Computed values

According to r2SCAN+rVV10, C16H12ClNO3 (P-1) has an energy above hull (E_hull) of 245 meV atom⁻¹, an E_coh per atom of 5.22 eV/atom and a ρ_calc of 1.54 g/cm³. At the r²SCAN level, Sc2FeIr5B2 (P4/mbm) shows a ρλ figure of merit along the worst transport axis of 50.9 ×10⁻¹⁶ Ω m² and a current spin polarization of 36 %. At the r2SCAN with HSE06 band edges level, antisite strontium on the calcium sublattice (Sr_{Ca}) in strontium calcium hafnium oxide (Sr3CaHf4O12) (Pm) (under the most favorable growth conditions for the defect) (remark: further charges may be stable; Its formation energy is below zero at every Fermi level, so either the crystal takes up this defect in bulk, or a competing phase that would limit it isn't listed) shows a midgap formation energy of -0.14 eV. According to r²SCAN, titanium tantalum vanadium boride (Ti2Ta2VB6) (Cmmm) has a D(EF) with spin-orbit interaction of 0.20 per eV per atom and a SOC-corrected cohesive energy of 6.91 eV/atom. At the EAM (force field) level, the Fe-Co-Pd compound FeCo3Pd2 (P3m1) shows a VRH shear modulus G of 52.01 GPa, a Hill-averaged Young's modulus of 141.4 GPa, an elastic stiffness constant C11 of 249.9 GPa, an elastic stiffness constant C12 of 155.4 GPa, an elastic stiffness constant C13 of 110.8 GPa and an elastic stiffness constant C33 of 252.1 GPa. At the r²SCAN level, CsCl-type VMn shows a width of the hyperbolic energy window of 0.00 eV, a C* value in CIELAB colour space of 3, a CIE L* of 74, a CIELAB red–green component of 2, a colour coordinate b* of -2 and a smallest principal plasma frequency ħω_p of 4.74 eV. At the r2SCAN+rVV10 shifted to the HSE06 gap level, TaNSe (R-3m) shows an ordinary refractive index at 589 nm of 4.29 and a refractive index nc at 589 nm of 3.58. At the r²SCAN level, the V-Fe compound VFe3 (I4/mmm) (remark: doubtful) shows a ρ_calc of 7.446 g/cm³, an average nearest-neighbor distance of 2.441 Å, a unit cell dimension a of 3.452 Å, a unit-cell parameter c of 8.177 Å and a mean distance between the iron site and the 12 closest atoms of 2.597 Å. According to HSE06, tantalum-site platinum (Pt_{Ta}) in non-crystalline Ta–O (28.6 at.% Ta and 71.4 at.% O) (remark: this method missed its lab check; a learned potential made the glass; often inside a band) has a 1σ site-to-site variation in the vertical trap level above EV, charge state change -1 to -2 of 0.25 eV. At the r2SCAN+rVV10 level, Ca6Sb2Te3 (C2/m) shows a volume of 35.6 Å^3/atom. At the r²SCAN level, titanium sulfide (Ti2S) (Pnnm) (for T = 600 K) (remark: metallic, and in good metals electrons carry most of the heat; by PBEsol, their part is 8.7 W/(m K) at 300 K; the lattice part leaves out scattering by electrons, so may be too high) shows a lattice thermal conductivity along the a axis within a single 100 nm grain of 3.3 W/(m K), a lattice contribution to the thermal conductivity along b within one grain of size 100 nm of 3.2 W/(m K) and a c-axis κph within one 100 nm crystallite of 6.9 W/(m K). According to r²SCAN, yttrium titanium tantalum silicide (Y2TiTaSi2) (P-4m2) has an yttrium 4d occupation number per atom of 2.1, an occupied Y 4d band center relative to the Fermi level of -1.81 eV, a titanium 3d occupation number per atom of 2.9, an occupied Ti 3d band center relative to the Fermi level of -1.30 eV, a tantalum 5d occupation number per atom of 4.1 and an occupied Ta 5d band center relative to the Fermi level of -1.69 eV.